Simulation summary

compound	space group	method	remark	net moment per formula unit [μB]
ZrCl2	P-1	r2SCAN+rVV10	-	0.00
Gd$_{2}$Pd$_{2}$In	P4/mbm	PBE+U	-	0.00
MnFePd$_{2}$	I$\bar{4}$m2	r2SCAN+rVV10	another spin order may be lower	0.75
FeNi$_{7}$B$_{4}$	Cmm2	r2SCAN+rVV10	another spin order may be lower	2.88
CrSCl	Pmmn	HLE17	-	3.00
LiBF4	C2221	r2SCAN	-	0.00
Fe2Ni3Cu	P4/mmm	PBEsol	another spin order may be lower	6.59
LiCaFeF6	P312	r2SCAN+U	-	5.00
SrNiCu	P-3m1	PBEsol	-	0.00
VMoF$_{6}$	R$\bar{3}$	HSE06	-	5.00
Ni$_{6}$Si$_{2}$As	P$\bar{6}$2m	PBE	-	0.00
HgGeB4C16N16	P-3m1	HSE06+D3	-	0.00